First-principles data

We ran r2SCAN+SOC on NaIO2F2 (space group Cmcm, #63) and found that its r2SCAN+SOC band gap is 4.90 eV.